Simulation summary

IrWO₅ in Amm2, No. 38 was studied in DFT (PBE), where its unit cell volume (Z = 2) equals 187.2 Å³.
Within optB88-vdW, cubic perovskite caesium lead iodide is found to have a unit cell volume (5 atoms) of 261.9 Å³ and a volume per atom of 52.39 Å³.
ordered Sc₀.₇₅Al₀.₂₅N in C2/m, No. 12 was studied in DFT (r2SCAN), where its unit cell volume (16 atoms) equals 170.3 Å³.
RbNa₂(O₂)₂ in P1, No. 1 was studied in DFT (r2SCAN), where its unit cell volume equals 210.8 Å³ and its number of atoms in the cell equals 14.